Simulation summary

Cu₂ZnI₄ [I4̄2m, No. 121]; the RPA on formation and cohesion (on r2SCAN's orbitals); formation energy by the RPA: -0.51 eV per atom; cohesive energy by the RPA: 2.27 eV per atom
AlZn₃ [R3̄m, No. 166]; DFT (PBEsol); density of states within about 0.2 eV of the Fermi level: 0.287 states/eV per atom; mean Fermi velocity: 13.71 10⁵ m/s; shear modulus (Hill average): 15.80 GPa; Young's modulus (Hill average): 44.64 GPa; Poisson's ratio (Hill average): 0.413; longitudinal speed of sound in a polycrystal: 4.117 km/s
RbYO₂ [R3̄m, No. 166], point defect Zr_Y, in the growth regime where the defect forms most readily; r2SCAN with HSE06 band edges (remark: further charges may be stable); formation energy with Fermi level at valence band top (charge +1): -3.35 eV; formation energy with Fermi level at valence band top (charge 0): 1.25 eV
C₆H₁₀N₆O₄ [P1̄, No. 2]; r2SCAN+rVV10; mean electron mass: 6.10 m_e
SiO2 [Cc], electrons; HSE06 + SOC; Seebeck coefficient at 600 K (doping 1e+18 per cm³): -507 μV/K; Seebeck coefficient at 600 K (doping 1e+19 per cm³): -311 μV/K; Seebeck coefficient at 600 K (doping 1e+20 per cm³): -134 μV/K
TiVC [P2₁/m, No. 11]; DFT (r2SCAN); density: 5.171 g/cm³; mean distance to the nearest neighbour: 2.046 Å; lattice constant a: 4.692 Å; lattice constant b: 2.933 Å; lattice constant c: 5.177 Å; β of the conventional cell: 92.72 °
C13H21NO2S2 [P21]; r2SCAN+rVV10; volume: 8.9 Å³/atom
NaLaBi₂O₆ [R3, No. 146]; DFT (PBEsol); lowest optical phonon at the zone centre (negative if imaginary): 106.8 cm⁻¹
(101̄0) URhIn surface [P6̄2m, No. 189], terminated by half a plane of URhIn, with In beneath; DFT (r2SCAN); moment within spheres of topmost atoms (U): 2.33 μB
Lu₂OsAg [Fm3̄m, No. 225], Os-189 Mossbauer data; DFT (r2SCAN); isomer shift against a source of ¹⁸⁹Ir (Os): -1.55 mm/s; quadrupole coupling (Os): 0.00 mm/s
YTiGe [P4/nmm], (101) surface, ending in half a plane of Ge over Ti; DFT (r2SCAN); work function: 4.48 eV
IrCu [Pm3̄m, No. 221]; DFT (r2SCAN); density of states within about 0.2 eV of the Fermi level: 0.784 states/eV per atom; mean Fermi velocity: 4.981 10⁵ m/s; spin polarisation near the Fermi level: -20.74 %; shear modulus (Hill average): 81.51 GPa; Young's modulus (Hill average): 221.4 GPa; elastic constant C11: 288.9 GPa
AgCrGeSe₃ [Cmcm, No. 63]; DFT (r2SCAN); field gradient Vzz (Ag): -14.7 ×10²¹ V/m²; field gradient's asymmetry (Ag): 0.04; field gradient Vzz (Cr): 5.81 ×10²¹ V/m²; field gradient's asymmetry (Cr): 0.19; quadrupole coupling size (Cr): 21.1 MHz; highest NQR line (Cr): 10.6 MHz
Ba₂AuP [Fm3̄m, No. 225]; r2SCAN+rVV10 (remark: without LO-TO splitting); top optical phonon: 148 cm-1
NiTi₃V₂(PO₄)₆ [R3, No. 146], at T = 300 K; r2SCAN+U; frequency below which heat is carried (50%): 60 cm-1; frequency below which heat is carried (90%): 166 cm-1
TaON [I4₁md, No. 109]; DFT (r2SCAN); gap slope with pressure: -5.2 meV/GPa; calculated gap slope with log volume: 1.10 eV; calculated least direct gap slope with log volume: 0.41 eV; hydrostatic bulk modulus: 209 GPa
amorphous Zr37La31Al25Si7 oxide; r2SCAN+rVV10 (remark: a learned potential made the glass); Cahill-Pohl minimum thermal conductivity at 300 K: 0.96 W/(m K); Cahill-Pohl minimum thermal conductivity at high temperature: 1.1 W/(m K); longitudinal speed of sound: 5.40 km/s; transverse speed of sound: 2.81 km/s
BaTiN₂ [P4/nmm, No. 129], at T = 300 K; DFT (r2SCAN); lattice thermal conductivity: 9.4 W/(m K); isotopically pure lattice thermal conductivity: 9.4 W/(m K); lattice thermal conductivity in 100 nm grains: 6.0 W/(m K); lattice thermal diffusivity: 4.5 mm²/s; isochoric heat capacity: 2.06 MJ/(m³ K); heat capacity weighted anharmonic linewidth percent of frequency: 1.7
Cu₂MnSnTe₄ [I4̄2m, No. 121], at T = 300 K; r2SCAN+rVV10; lattice thermal conductivity (a): 6.4 W/(m K); lattice thermal conductivity (b): 6.4 W/(m K); lattice thermal conductivity (c): 5.5 W/(m K)
C₄H₁₂O₁₀Sr [P1̄, No. 2]; r2SCAN+rVV10; elastic constant (C45): -2.6 GPa; elastic constant (C46): 4.8 GPa; elastic constant (C56): -3.3 GPa
MgSc2GeO6 [R3], Y substituting for Sc (site 1 of 2), 1 in 14; hybrid DFT (HSE06); substitution energy: 0.42 eV
Ca₄Al₂Sn₅ [P2/m, No. 10]; DFT (r2SCAN); plasma frequency: 3.23 eV; rms Fermi velocity: 6.49 ×10⁵ m/s; resistivity times mean free path: 32.1 ×10⁻¹⁶ Ω m²; lowest plasma frequency: 2.86 eV; highest plasma frequency: 3.52 eV; resistivity times mean free path along best axis: 28.3 ×10⁻¹⁶ Ω m²
BaHg [Pm3̄m, No. 221]; the bands' velocities (r2SCAN, with PBEsol's spin-orbit correction); plasma energy in r2SCAN: 4.54 eV
Cr₆Ga₃CN₂ [P6₃22, No. 182]; PBEsol+DMFT at 600 K with a fixed double counting; magnetic ions' share of the states at the poorer edge of the gap by DMFT, taken as 0 if there is no gap or a wide band sets it: 0.00 %
C₆H₁₂N₂O₄Pd [P1̄, No. 2]; r2SCAN+rVV10; energy above hull: 128 meV/atom; cohesive energy: 4.47 eV/atom; density: 2.27 g/cm³
Ag₄PtSe₃ [P6₃/mmc, No. 194]; r2SCAN+rVV10; net moment: 0.00 μB/atom
CaCoNi₂Ga₄ [R3̄m, No. 166]; hybrid DFT (HSE06); calculated band gap: 0.00 eV
RuRh5B4 [C2/m]; DFT (r2SCAN); nearest neighbours (Rh–B): 2.06 Å; nearest neighbours (Ru–B): 2.19 Å
Zr(HPO₃)₂ [P3̄m1, No. 164]; r2SCAN+rVV10; electron density of states mass: 1.3 m_e; effective density of conduction states at 300 K: 3.8e+19 per cm³; distance to the next conduction band: 0.27 eV; hole mass: 2.0 m_e; hole density of states mass: 2.5 m_e; effective density of valence states at 300 K: 9.7e+19 per cm³
EuCuSF [P4/nmm, No. 129]; DFT (r2SCAN); site moments (Eu): 6.72 μB
Ca₂BiInS₅ [Cmc2₁, No. 36]; hybrid DFT (HSE06); lowest optical phonon at the zone centre (negative if imaginary): 37.70 cm⁻¹
C15 CaNi2 [Fd-3m]; DFT (r2SCAN); Curie temperature: 84 K; mean field temperature: 95 K; Curie Weiss temperature: 95 K; magnon bandwidth: 332 meV